First-principles data

Within HSE06+SOC, holes in Rb2(H3PO4)(SeO4) in Pc (remark: The holes are so heavy that they may hop rather than move in bands, which the calculation assumes) is found to have a highest power factor over relaxation time (300 K) of 4.9 ×10¹⁰ W/(m K² s), a highest power factor over relaxation time (600 K) of 4.4 ×10¹⁰ W/(m K² s) and a highest power factor over relaxation time (900 K) of 3.7 ×10¹⁰ W/(m K² s).
Ga4SnSb2Se in I-4 was studied in r2SCAN+rVV10, where its bulk modulus equals 53 GPa.
Within r²SCAN, V6InSb in Pm-3 is found to have an absorption of a small sphere in water (400 to 700 nm) of 11 μm²/μm³ and an absorption of a small sphere in water (700 to 1350 nm) of 3.9 μm²/μm³.
K4Li2TiGe4O13 in P4nc was studied in r²SCAN, where its field gradient Vzz (Ge) equals -9.39 ×10²¹ V/m², its field gradient's asymmetry (Ge) equals 0.71, its quadrupole coupling size (Ge) equals 44.5 MHz and its highest NQR line (Ge) equals 7.10 MHz.